First-principles data

When monoclinic Mg₃ZnO₄ (space group Cm, monoclinic) is calculated with r2SCAN with spin–orbit coupling, the valence spin splitting is 0.00 meV and the conduction spin splitting is 0.00 meV.

When orthorhombic Ag₂SnTe₃ (space group Imm2, orthorhombic) is calculated with PBEsol (remark: without LO-TO splitting), the highest zone-center phonon frequency is 184 cm⁻¹.